DFT results

DFT-r2SCAN gives AuScGeO₅ (P1̄) a unit cell volume of 183.0 Å³ and a number of formula units Z of 2. PET-OMat-S (machine-learned potential) predicts that VTaO4 (P-4m2) has a cell volume of 61.98 Å³ and a number of atoms in the cell of 6.